Computed values

In2O9Sc4 (space group P-3c1), 600 K
functional: r2SCAN
median phonon MFP for thermal transport: 37 nm
median vg of heat-carrying phonons: 3.6 km s⁻¹
median lifetime of heat-carrying phonons: 8.8 ps

K4MnBr6 (space group R-3c), at 300 K
functional: r2SCAN+U+rVV10
median phonon MFP for thermal transport: 9.0 nm
median vg of heat-carrying phonons: 1.6 km s⁻¹
median lifetime of heat-carrying phonons: 4.4 ps

Ba3MgO9Ru2 (space group P-3m1), 300 K
functional: r2SCAN
median phonon MFP for thermal transport: 56 nm
median vg of heat-carrying phonons: 3.2 km s⁻¹
median lifetime of heat-carrying phonons: 15 ps

WTeSe (space group C2/m), at 600 K
functional: r2SCAN+rVV10
median phonon MFP for thermal transport: 28 nm
median vg of heat-carrying phonons: 2.2 km s⁻¹
median lifetime of heat-carrying phonons: 9.7 ps

As2CoO4 (space group P42/m), 600 K
functional: r2SCAN+U
median phonon MFP for thermal transport: 17 nm
median vg of heat-carrying phonons: 2.6 km s⁻¹
median lifetime of heat-carrying phonons: 6.4 ps

Al11NO15 (space group P1), 300 K
functional: r2SCAN
median phonon MFP for thermal transport: 140 nm
median vg of heat-carrying phonons: 6.3 km s⁻¹
median lifetime of heat-carrying phonons: 17 ps

stetindite (cerium(IV) orthosilicate), 300 K
functional: r2SCAN
median phonon MFP for thermal transport: 37 nm
median vg of heat-carrying phonons: 3.5 km s⁻¹
median lifetime of heat-carrying phonons: 10 ps

CuTi2O5 (space group C2/c), at 300 K
functional: r2SCAN
median phonon MFP for thermal transport: 20 nm
median vg of heat-carrying phonons: 3.5 km s⁻¹
median lifetime of heat-carrying phonons: 5.0 ps

Be2MgP2 (space group P-3m1), 300 K
functional: r2SCAN
median phonon MFP for thermal transport: 18 nm
median vg of heat-carrying phonons: 4.1 km s⁻¹
median lifetime of heat-carrying phonons: 4.5 ps

La6MoO12 (space group R-3), 300 K
functional: r2SCAN
median phonon MFP for thermal transport: 42 nm
median vg of heat-carrying phonons: 2.7 km s⁻¹
median lifetime of heat-carrying phonons: 12 ps

Ag3GeP7 (space group P21/m), at 300 K
functional: r2SCAN
median phonon MFP for thermal transport: 53 nm
median vg of heat-carrying phonons: 2.5 km s⁻¹
median lifetime of heat-carrying phonons: 18 ps

Ca5N2S2 (space group C2/m), 300 K
functional: r2SCAN
median phonon MFP for thermal transport: 30 nm
median vg of heat-carrying phonons: 3.8 km s⁻¹
median lifetime of heat-carrying phonons: 6.2 ps

NaZnAs (space group P4/nmm), at 300 K
functional: r2SCAN
median phonon MFP for thermal transport: 7.9 nm
median vg of heat-carrying phonons: 2.1 km s⁻¹
median lifetime of heat-carrying phonons: 4.2 ps

Mg4SSe2Te (space group P-4m2), 600 K
functional: r2SCAN+rVV10
median phonon MFP for thermal transport: 24 nm
median vg of heat-carrying phonons: 2.2 km s⁻¹
median lifetime of heat-carrying phonons: 13 ps

phase A (H6Mg7O14Si2), 300 K
functional: r2SCAN
median phonon MFP for thermal transport: 22 nm
median vg of heat-carrying phonons: 4.6 km s⁻¹
median lifetime of heat-carrying phonons: 4.9 ps

CaAsP2 (space group P-1), at 300 K
functional: r2SCAN
median phonon MFP for thermal transport: 29 nm
median vg of heat-carrying phonons: 3.0 km s⁻¹
median lifetime of heat-carrying phonons: 9.2 ps

GaO3Y (space group C2/c), 600 K
functional: r2SCAN
median phonon MFP for thermal transport: 15 nm
median vg of heat-carrying phonons: 2.9 km s⁻¹
median lifetime of heat-carrying phonons: 5.0 ps

CHo2N2O2 (space group P-3m1), 300 K
functional: r2SCAN
median phonon MFP for thermal transport: 31 nm
median vg of heat-carrying phonons: 2.7 km s⁻¹
median lifetime of heat-carrying phonons: 11 ps

AlCrO4Zn (space group Imma), 600 K
functional: r2SCAN+U
median phonon MFP for thermal transport: 54 nm
median vg of heat-carrying phonons: 4.2 km s⁻¹
median lifetime of heat-carrying phonons: 11 ps

Ca2O5W (space group C2), 600 K
functional: r2SCAN
median phonon MFP for thermal transport: 13 nm
median vg of heat-carrying phonons: 2.7 km s⁻¹
median lifetime of heat-carrying phonons: 4.2 ps

InSbTe3 (space group P21/m), 300 K
functional: r2SCAN+rVV10
median phonon MFP for thermal transport: 28 nm
median vg of heat-carrying phonons: 1.5 km s⁻¹
median lifetime of heat-carrying phonons: 17 ps

BiO8P2Y (space group I-4m2), 600 K
functional: r2SCAN
median phonon MFP for thermal transport: 15 nm
median vg of heat-carrying phonons: 3.0 km s⁻¹
median lifetime of heat-carrying phonons: 4.7 ps

elpasolite Cs2F6InNa, 300 K
functional: r2SCAN
median phonon MFP for thermal transport: 17 nm
median vg of heat-carrying phonons: 2.0 km s⁻¹
median lifetime of heat-carrying phonons: 7.1 ps

Ga4Cr2O9 (space group P-3c1), at 300 K
functional: r2SCAN+U
median phonon MFP for thermal transport: 95 nm
median vg of heat-carrying phonons: 4.1 km s⁻¹
median lifetime of heat-carrying phonons: 20 ps

InAlRuO6 (space group P-31c), at 300 K
functional: r2SCAN
median phonon MFP for thermal transport: 46 nm
median vg of heat-carrying phonons: 3.3 km s⁻¹
median lifetime of heat-carrying phonons: 13 ps

cubic perovskite strontium metasilicate, 300 K
functional: r2SCAN
median phonon MFP for thermal transport: 32 nm
median vg of heat-carrying phonons: 4.8 km s⁻¹
median lifetime of heat-carrying phonons: 6.4 ps

K3Tb(PO4)2 (space group P21/m), at 300 K
functional: r2SCAN
median phonon MFP for thermal transport: 9.7 nm
median vg of heat-carrying phonons: 2.6 km s⁻¹
median lifetime of heat-carrying phonons: 3.5 ps

Sr2CaPtO6 (space group P21/c), at 300 K
functional: r2SCAN
median phonon MFP for thermal transport: 25 nm
median vg of heat-carrying phonons: 2.7 km s⁻¹
median lifetime of heat-carrying phonons: 8.9 ps

CoSe2Te (space group P21/m), 300 K
functional: r2SCAN+rVV10
median phonon MFP for thermal transport: 5.6 nm
median vg of heat-carrying phonons: 1.7 km s⁻¹
median lifetime of heat-carrying phonons: 3.4 ps

GaNiS7Sm3 (space group P63), 600 K
functional: r2SCAN
median phonon MFP for thermal transport: 14 nm
median vg of heat-carrying phonons: 2.2 km s⁻¹
median lifetime of heat-carrying phonons: 6.6 ps

SSeSn (space group C2/m), 300 K
functional: r2SCAN+rVV10
median phonon MFP for thermal transport: 54 nm
median vg of heat-carrying phonons: 2.6 km s⁻¹
median lifetime of heat-carrying phonons: 20 ps

CsGaS3 (space group P21/c), 300 K
functional: r2SCAN+rVV10
median phonon MFP for thermal transport: 5.3 nm
median vg of heat-carrying phonons: 1.5 km s⁻¹
median lifetime of heat-carrying phonons: 4.5 ps